Calculations on monoclinic RbNaPaS3 [#11] with r2SCAN+rVV10 shifted to the HSE06 gap yield a calculated E_onset − E_g of 0.11 eV, a threshold energy for direct absorption of 10 per micrometer of 2.07 eV, an α at 589 nm (direct transitions only) of 11 per μm and an ideal solar cell efficiency η (thickness L = 0.5 μm, direct absorption) of 18.2 %.
With r2SCAN shifted to the HSE06 gap with spin–orbit coupling, we obtain for Cs2PbI4 [C2/m] a calculated E_onset − E_g of 0.17 eV, a threshold energy for direct absorption of 10 per micrometer of 3.05 eV, an α at 589 nm (direct transitions only) of 0.00 per μm and an ideal solar cell efficiency η (thickness L = 0.5 μm, direct absorption) of 8.3 %.
With r2SCAN+rVV10 shifted to the HSE06 gap, we obtain for K2PaU2Se6 [C2/m] a calculated E_onset − E_g of 0.00 eV, a threshold energy for direct absorption of 10 per micrometer of 1.10 eV, an α at 589 nm (direct transitions only) of 8.3 per μm and an ideal solar cell efficiency η (thickness L = 0.5 μm, direct absorption) of 30.8 %.
With r2SCAN+rVV10 shifted to the HSE06 gap, we obtain for triclinic C17H16N2O3 [#2] a calculated E_onset − E_g of 0.09 eV, a threshold energy for direct absorption of 10 per micrometer of 4.03 eV, an α at 589 nm (direct transitions only) of 1.5 per μm and an ideal solar cell efficiency η (thickness L = 0.5 μm, direct absorption) of 9.7 %.
Calculations on Ba2OTe [Cmcm] with r2SCAN+rVV10 shifted to the HSE06 gap yield a calculated E_onset − E_g of 0.14 eV, a threshold energy for direct absorption of 10 per micrometer of 3.66 eV, an α at 589 nm (direct transitions only) of 0.00 per μm and an ideal solar cell efficiency η (thickness L = 0.5 μm, direct absorption) of 10.0 %.
With r2SCAN shifted to the HSE06 gap with spin–orbit coupling, we obtain for rhombohedral CaBi2S4 [#166] a calculated E_onset − E_g of 0.09 eV, a threshold energy for direct absorption of 10 per micrometer of 2.03 eV, an α at 589 nm (direct transitions only) of 13 per μm and an ideal solar cell efficiency η (thickness L = 0.5 μm, direct absorption) of 29.9 %.
Calculations on BaAgAuS2 [Cmme] with r2SCAN shifted to the HSE06 gap yield a calculated E_onset − E_g of 0.73 eV, a threshold energy for direct absorption of 10 per micrometer of 2.93 eV, an α at 589 nm (direct transitions only) of 0.77 per μm and an ideal solar cell efficiency η (thickness L = 0.5 μm, direct absorption) of 19.6 %.
Calculations on Cs2MnPo2 [Ibam] with r2SCAN+rVV10 shifted to the HSE06 gap yield a calculated E_onset − E_g of 0.22 eV, a threshold energy for direct absorption of 10 per micrometer of 2.98 eV, an α at 589 nm (direct transitions only) of 0.00 per μm and an ideal solar cell efficiency η (thickness L = 0.5 μm, direct absorption) of 9.7 %.
Calculations on trigonal HgInUBr6 [#163] with r2SCAN+U shifted to the HSE06 gap yield a calculated E_onset − E_g of 0.04 eV, a threshold energy for direct absorption of 10 per micrometer of 1.50 eV, an α at 589 nm (direct transitions only) of 23 per μm and an ideal solar cell efficiency η (thickness L = 0.5 μm, direct absorption) of 26.8 %.
Calculations on monoclinic In(SeH)Se [#9] with r2SCAN+rVV10 shifted to the HSE06 gap yield a calculated E_onset − E_g of 0.67 eV, a threshold energy for direct absorption of 10 per micrometer of 3.27 eV, an α at 589 nm (direct transitions only) of 0.86 per μm and an ideal solar cell efficiency η (thickness L = 0.5 μm, direct absorption) of 16.5 %.
Calculations on tetragonal TlBaUSe4 [#107] with r2SCAN+rVV10 shifted to the HSE06 gap yield a calculated E_onset − E_g of 0.18 eV, a threshold energy for direct absorption of 10 per micrometer of 2.11 eV, an α at 589 nm (direct transitions only) of 10 per μm and an ideal solar cell efficiency η (thickness L = 0.5 μm, direct absorption) of 24.3 %.
With r2SCAN+rVV10 shifted to the HSE06 gap, we obtain for monoclinic Rb2VSe2S [#12] a calculated E_onset − E_g of 0.17 eV, a threshold energy for direct absorption of 10 per micrometer of 3.19 eV, an α at 589 nm (direct transitions only) of 0.00 per μm and an ideal solar cell efficiency η (thickness L = 0.5 μm, direct absorption) of 13.2 %.
With r2SCAN shifted to the HSE06 gap, we obtain for trigonal GdYCF2 [#156] a calculated E_onset − E_g of 0.06 eV, a threshold energy for direct absorption of 10 per micrometer of 2.17 eV, an α at 589 nm (direct transitions only) of 7.6 per μm and an ideal solar cell efficiency η (thickness L = 0.5 μm, direct absorption) of 23.0 %.
With r2SCAN shifted to the HSE06 gap, we obtain for monoclinic Li3Bi2ScS6 [#12] a calculated E_onset − E_g of 0.61 eV, a threshold energy for direct absorption of 10 per micrometer of 3.14 eV, an α at 589 nm (direct transitions only) of 0.00 per μm and an ideal solar cell efficiency η (thickness L = 0.5 μm, direct absorption) of 3.9 %.
Calculations on Ge3SiTe4 [Pmn21] with r2SCAN+rVV10 shifted to the HSE06 gap yield a calculated E_onset − E_g of 0.07 eV, a threshold energy for direct absorption of 10 per micrometer of 0.74 eV, an α at 589 nm (direct transitions only) of 120 per μm and an ideal solar cell efficiency η (thickness L = 0.5 μm, direct absorption) of 13.6 %.
With r2SCAN+rVV10 shifted to the HSE06 gap, we obtain for Na6MoBr12 [R-3] a calculated E_onset − E_g of 0.08 eV, a threshold energy for direct absorption of 10 per micrometer of 1.46 eV, an α at 589 nm (direct transitions only) of 30 per μm and an ideal solar cell efficiency η (thickness L = 0.5 μm, direct absorption) of 30.3 %.
Calculations on orthorhombic Rb2LiGaAs2 [#72] with r2SCAN+rVV10 shifted to the HSE06 gap yield a calculated E_onset − E_g of 0.20 eV, a threshold energy for direct absorption of 10 per micrometer of 2.37 eV, an α at 589 nm (direct transitions only) of 2.0 per μm and an ideal solar cell efficiency η (thickness L = 0.5 μm, direct absorption) of 21.3 %.
Calculations on C15H6BrNO3 [P-1] with r2SCAN+rVV10 shifted to the HSE06 gap yield a calculated E_onset − E_g of 0.45 eV, a threshold energy for direct absorption of 10 per micrometer of 2.69 eV, an α at 589 nm (direct transitions only) of 0.00 per μm and an ideal solar cell efficiency η (thickness L = 0.5 μm, direct absorption) of 7.4 %.
With r2SCAN+rVV10 shifted to the HSE06 gap, we obtain for orthorhombic BaGa4Te7 [#31] a calculated E_onset − E_g of 0.29 eV, a threshold energy for direct absorption of 10 per micrometer of 2.45 eV, an α at 589 nm (direct transitions only) of 2.1 per μm and an ideal solar cell efficiency η (thickness L = 0.5 μm, direct absorption) of 21.9 %.
Calculations on tetragonal YCuMg14O16 [#123] with r2SCAN shifted to the HSE06 gap yield a calculated E_onset − E_g of 1.87 eV, a threshold energy for direct absorption of 10 per micrometer of 6.77 eV, an α at 589 nm (direct transitions only) of 0.00 per μm and an ideal solar cell efficiency η (thickness L = 0.5 μm, direct absorption) of 0.3 %.
Calculations on orthorhombic Ba2BiAlS5 [#36] with r2SCAN shifted to the HSE06 gap with spin–orbit coupling yield a calculated E_onset − E_g of 0.19 eV, a threshold energy for direct absorption of 10 per micrometer of 2.83 eV, an α at 589 nm (direct transitions only) of 0.00 per μm and an ideal solar cell efficiency η (thickness L = 0.5 μm, direct absorption) of 11.4 %.
Calculations on BiSe2 [C2/m] with r2SCAN+rVV10 shifted to the HSE06 gap yield a calculated E_onset − E_g of 0.25 eV, a threshold energy for direct absorption of 10 per micrometer of 1.73 eV, an α at 589 nm (direct transitions only) of 17 per μm and an ideal solar cell efficiency η (thickness L = 0.5 μm, direct absorption) of 21.6 %.
With r2SCAN shifted to the HSE06 gap, we obtain for Li3Mn2TaS6 [C2/m] a calculated E_onset − E_g of 0.24 eV, a threshold energy for direct absorption of 10 per micrometer of 1.77 eV, an α at 589 nm (direct transitions only) of 27 per μm and an ideal solar cell efficiency η (thickness L = 0.5 μm, direct absorption) of 28.1 %.
With r2SCAN shifted to the HSE06 gap, we obtain for orthorhombic Tl2SnO3 [#62] a calculated E_onset − E_g of 0.40 eV, a threshold energy for direct absorption of 10 per micrometer of 2.35 eV, an α at 589 nm (direct transitions only) of 0.11 per μm and an ideal solar cell efficiency η (thickness L = 0.5 μm, direct absorption) of 15.6 %.
Calculations on Rb2PtTeSe [Imm2] with r2SCAN+rVV10 shifted to the HSE06 gap yield a calculated E_onset − E_g of 0.69 eV, a threshold energy for direct absorption of 10 per micrometer of 2.85 eV, an α at 589 nm (direct transitions only) of 0.00 per μm and an ideal solar cell efficiency η (thickness L = 0.5 μm, direct absorption) of 7.7 %.
Calculations on Cu3NbTe3Se [R3m] with r2SCAN+rVV10 shifted to the HSE06 gap yield a calculated E_onset − E_g of 0.76 eV, a threshold energy for direct absorption of 10 per micrometer of 2.47 eV, an α at 589 nm (direct transitions only) of 0.00 per μm and an ideal solar cell efficiency η (thickness L = 0.5 μm, direct absorption) of 11.1 %.
With r2SCAN+rVV10 shifted to the HSE06 gap, we obtain for triclinic C22H30N4O12Zn3 [#2] a calculated E_onset − E_g of 0.04 eV, a threshold energy for direct absorption of 10 per micrometer of 3.24 eV and an α at 589 nm (direct transitions only) of 0.00 per μm.
With r2SCAN shifted to the HSE06 gap, we obtain for double perovskite Sr2HoRuO6 (remark: 4f levels left out) a calculated E_onset − E_g of 0.53 eV, a threshold energy for direct absorption of 10 per micrometer of 3.06 eV, an α at 589 nm (direct transitions only) of 0.00 per μm and an ideal solar cell efficiency η (thickness L = 0.5 μm, direct absorption) of 5.8 %.
With r2SCAN+rVV10 shifted to the HSE06 gap, we obtain for monoclinic C13H12N4O2 [#11] a calculated E_onset − E_g of 0.00 eV, a threshold energy for direct absorption of 10 per micrometer of 3.06 eV, an α at 589 nm (direct transitions only) of 0.00 per μm and an ideal solar cell efficiency η (thickness L = 0.5 μm, direct absorption) of 14.0 %.
Calculations on orthorhombic EuMnOSe [#36] with r2SCAN shifted to the HSE06 gap yield a calculated E_onset − E_g of 0.01 eV, a threshold energy for direct absorption of 10 per micrometer of 1.95 eV, an α at 589 nm (direct transitions only) of 20 per μm and an ideal solar cell efficiency η (thickness L = 0.5 μm, direct absorption) of 25.4 %.
Calculations on triclinic KNaCuBr4 [#2] with r2SCAN+rVV10 shifted to the HSE06 gap yield a calculated E_onset − E_g of 0.04 eV, a threshold energy for direct absorption of 10 per micrometer of 1.95 eV, an α at 589 nm (direct transitions only) of 12 per μm and an ideal solar cell efficiency η (thickness L = 0.5 μm, direct absorption) of 24.9 %.
Calculations on Ba3CaOs2O9 [P-3m1] with r2SCAN shifted to the HSE06 gap yield a calculated E_onset − E_g of 0.33 eV, a threshold energy for direct absorption of 10 per micrometer of 2.84 eV, an α at 589 nm (direct transitions only) of 0.00 per μm and an ideal solar cell efficiency η (thickness L = 0.5 μm, direct absorption) of 7.4 %.